With r2SCAN+rVV10, we obtain for Zn2CrS4 [R3m, No. 160] a net moment per formula unit of 2.02 μB.
Calculations on NbCo3 [R-3m, No. 166] with r2SCAN yield a net moment per formula unit of 1.85 μB.
With r2SCAN, we obtain for SrSCl [Immm, No. 71] a net moment per formula unit of 0.00 μB.
Calculations on Bi2Ti2O7 (bismuth pyrotitanate) [P2_12_12_1, No. 19] with r2SCAN+rVV10 yield a net moment per formula unit of 0.00 μB.
With r2SCAN, we obtain for Rb2B2Se7 [C2/c, No. 15] a net moment per formula unit of 0.00 μB.
Calculations on MgO [Fm-3m] with r2SCAN+rVV10 yield a net moment per formula unit of 0.00 μB.
Calculations on ScHBr [R-3m, No. 166] with r2SCAN+rVV10 yield a net moment per formula unit of 0.00 μB.
Calculations on TiVO4 [Cmmm, No. 65] with RPBE yield a net moment per formula unit of 1.00 μB.
With r2SCAN, we obtain for La3Rh5B3 [Pmm2, No. 25] a net moment per formula unit of 0.00 μB.
Calculations on Mg5Sb2Te2 [P-3m1, No. 164] with rev-vdW-DF2 yield a net moment per formula unit of 0.00 μB.
Calculations on AlWO4 [C2/m, No. 12] with HSE06 yield a net moment per formula unit of 0.00 μB.
Calculations on BaMgHgAs2 [Pnma, No. 62] with r2SCAN+rVV10 yield a net moment per formula unit of 0.00 μB.
Calculations on CrRhPt4 [Cm, No. 8] with PBEsol (remark: another spin order may be lower) yield a net moment per formula unit of 1.29 μB.
Calculations on Mn21Ru2C6 [Fm-3m, No. 225] with r2SCAN yield a net moment per formula unit of 0.00 μB.
With HSE06, we obtain for ZnO (zinc monoxide) [R3m, No. 160] a net moment per formula unit of 0.00 μB.
Calculations on CoPt8 [I4/mmm, No. 139] with r2SCAN+rVV10 yield a net moment per formula unit of 4.02 μB.
With r2SCAN, we obtain for BaSrHf2O6 [Pmma, No. 51] a net moment per formula unit of 0.00 μB.
With r2SCAN, we obtain for TlTi6O4N4 [P-1] a net moment per formula unit of 0.00 μB.
With BEEF-vdW, we obtain for CsNaBe2P2 [P-3m1, No. 164] a net moment per formula unit of 0.00 μB.
With r2SCAN+U, we obtain for Cu2Zn(PO4)(OH)3·2H2O [P21/c] a net moment per formula unit of 0.00 μB.
With r2SCAN, we obtain for BaRuO2S [P4/mmm, No. 123] (remark: doubtful; another spin order may be lower) a net moment per formula unit of 2.49 μB.
Calculations on MoTeS4 [P2/m, No. 10] with HSEsol (remark: another spin order may be lower) yield a net moment per formula unit of 2.00 μB.
Calculations on VIO5 [P21] with r2SCAN+D4 yield a net moment per formula unit of 0.00 μB.
With r2SCAN, we obtain for ZrSi2O6 [P-31m, No. 162] a net moment per formula unit of 0.00 μB.